According to r2SCAN, orthorhombic Sn4CuNiSr2 (space group Amm2, No. 38) has a wavelength of the dip in reflectivity of 620 nm and a dip reflectivity R_dip of 44 %.
At the r2SCAN level, tetragonal InIr4Y2Si3 (space group P-4m2, No. 115) shows a wavelength of the dip in reflectivity of 570 nm and a dip reflectivity R_dip of 49 %.
At the r²SCAN+U level, cubic VTa3Sr4O12 (space group Im-3m, No. 229) shows a wavelength of the dip in reflectivity of 470 nm and a dip reflectivity R_dip of 3 %.
At the r²SCAN+rVV10 level, rhombohedral La3Ba5Te8 (space group R-3m, No. 166) shows a wavelength of the dip in reflectivity of 740 nm and a dip reflectivity R_dip of 7 %.
At the r2SCAN level, beta′-RuTa shows a wavelength of the dip in reflectivity of 600 nm and a dip reflectivity R_dip of 49 %.
According to r2SCAN, rhombohedral Al3Ag6Sr2 (space group R-3c, No. 167) has a wavelength of the dip in reflectivity of 450 nm and a dip reflectivity R_dip of 51 %.
According to r²SCAN+rVV10, orthorhombic SnGe4Te5 (space group Immm, No. 71) has a wavelength of the dip in reflectivity of 550 nm and a dip reflectivity R_dip of 77 %.
According to r2SCAN, orthorhombic ZnPtSc (space group Cmcm, No. 63) has a wavelength of the dip in reflectivity of 460 nm and a dip reflectivity R_dip of 36 %.
At the r2SCAN level, orthorhombic Zn2Rh3Ti (space group Cmmm, No. 65) shows a wavelength of the dip in reflectivity of 550 nm and a dip reflectivity R_dip of 49 %.
At the r2SCAN level, LaAuZn2In (space group I-4m2) shows a wavelength of the dip in reflectivity of 450 nm and a dip reflectivity R_dip of 36 %.
At the r²SCAN+rVV10 level, rhombohedral Sn3S4 (space group R-3m, No. 166) shows a wavelength of the dip in reflectivity of 700 nm and a dip reflectivity R_dip of 20 %.
At the r2SCAN level, tetragonal CuMg2Sc (space group I4/mmm, No. 139) shows a wavelength of the dip in reflectivity of 410 nm and a dip reflectivity R_dip of 43 %.
At the r2SCAN level, tetragonal Pd2YbSi2 (space group I4/mmm, No. 139) shows a wavelength of the dip in reflectivity of 390 nm and a dip reflectivity R_dip of 31 %.
According to r2SCAN, LaYPdAu (space group F-43m) has a wavelength of the dip in reflectivity of 650 nm and a dip reflectivity R_dip of 35 %.
According to r2SCAN, tetragonal Rh4WMg3 (space group I4/mmm, No. 139) has a wavelength of the dip in reflectivity of 450 nm and a dip reflectivity R_dip of 50 %.
According to r²SCAN+rVV10, monoclinic Bi3La4N2 (space group C2/m, No. 12) has a wavelength of the dip in reflectivity of 720 nm and a dip reflectivity R_dip of 28 %.
According to r2SCAN, Ti3Co2Au (space group P4/mmm) has a wavelength of the dip in reflectivity of 540 nm and a dip reflectivity R_dip of 43 %.
At the r2SCAN level, orthorhombic Sc3BC3 (space group Cmcm, No. 63) shows a wavelength of the dip in reflectivity of 450 nm and a dip reflectivity R_dip of 31 %.
According to r2SCAN, NbRu (space group P4/mmm) has a wavelength of the dip in reflectivity of 650 nm and a dip reflectivity R_dip of 54 %.
According to r²SCAN+rVV10, monoclinic Ti2Se3S (space group Pm, No. 6) has a wavelength of the dip in reflectivity of 480 nm and a dip reflectivity R_dip of 25 %.
At the r2SCAN level, Zr10AlSnSb4 (space group I422) shows a wavelength of the dip in reflectivity of 430 nm and a dip reflectivity R_dip of 39 %.
At the r2SCAN level, orthorhombic Ga2InAuBa (space group Imm2, No. 44) shows a wavelength of the dip in reflectivity of 470 nm and a dip reflectivity R_dip of 52 %.
According to r²SCAN+rVV10, orthorhombic RuI2Br (space group Amm2, No. 38) has a wavelength of the dip in reflectivity of 640 nm and a dip reflectivity R_dip of 29 %.
At the r2SCAN level, tetragonal Ru2HfSc (space group P4/mmm, No. 123) shows a wavelength of the dip in reflectivity of 450 nm and a dip reflectivity R_dip of 42 %.